crystalline Ti3MoN4/a-HfO2 interface, with 4.5 interfacial O atoms per nm² by r2SCAN with HSE06 band edges (remark: a learned potential made the glass; doubtful) => Schottky barrier to the valence band 2.991 eV
Ba3Al/a-HfO2 interface by r2SCAN with HSE06 band edges (remark: a learned potential made the glass; doubtful) => Schottky barrier to the valence band 4.67 eV
largely disordered LuMo on amorphous Al2O3 with 7 O/nm² between them by r2SCAN with HSE06 band edges (remark: a learned potential made the glass; doubtful) => Schottky barrier to the valence band 5.322 eV
largely disordered AlNi/a-Al2O3 interface, with 7 interfacial O atoms per nm² by r2SCAN with HSE06 band edges (remark: a learned potential made the glass; doubtful) => Schottky barrier to the valence band 3.944 eV
amorphous Ti0.8Zr0.2O1.22N0.52 on 4H-SiC by r2SCAN with hybrid band edges (remark: a learned potential made the glass) => barrier height for holes going from 4H-SiC to Ti0.8Zr0.2O1.22N0.52 0.851 eV
crystalline IrNi on amorphous Al2O3 with 2 O/nm² between them by r2SCAN with HSE06 band edges (remark: a learned potential made the glass; doubtful) => Schottky barrier to the valence band 3.087 eV
Mg3Ba/a-Al2O3 interface by r2SCAN with HSE06 band edges (remark: a learned potential made the glass; doubtful) => Schottky barrier to the valence band 5.06 eV
FeNi3 (111) (Pm-3m)/Sb2TeSe2 (0001) (R3m) contact by r2SCAN+rVV10 with HSE06 band edges (remark: this method failed a lab check: a barrier's change between two metals on one substrate) => Schottky barrier to the valence band 0.749 eV
crystalline W3VC4/a-Al2O3 interface, with 2 interfacial O atoms per nm² by r2SCAN with HSE06 band edges (remark: a learned potential made the glass; doubtful) => Schottky barrier to the valence band 3.284 eV
amorphous B0.9Al0.1O1.5 on 4H-SiC by r2SCAN with hybrid band edges (remark: a learned potential made the glass) => barrier height for holes going from 4H-SiC to B0.9Al0.1O1.5 3.531 eV
Ag (111) (Fm-3m)/BiAlO3 (11-20) (R3c) contact by r2SCAN+rVV10 with HSE06 band edges (remark: this method failed a lab check: a barrier's change between two metals on one substrate) => Schottky barrier to the valence band 2.79 eV
a-Ta0.8Nd0.2O2.3/GaN heterojunction by r2SCAN with hybrid band edges (remark: a learned potential made the glass; 4f levels left out) => barrier height for holes going from GaN to Ta0.8Nd0.2O2.3 0.956 eV
crystalline ZrN on amorphous Al2O3 with 2 O/nm² between them by r2SCAN with HSE06 band edges (remark: a learned potential made the glass; doubtful) => Schottky barrier to the valence band 4.434 eV
amorphous Y2Zn2O5 on GaN by r2SCAN with hybrid band edges (remark: a learned potential made the glass) => barrier height for holes going from GaN to Y2Zn2O5 0.873 eV
W3Ti on amorphous ZrO2 by r2SCAN with HSE06 band edges (remark: a learned potential made the glass; doubtful) => Schottky barrier to the valence band 4.057 eV
Cd3Al on amorphous Al2O3 by r2SCAN with HSE06 band edges (remark: a learned potential made the glass; doubtful) => Schottky barrier to the valence band 4.621 eV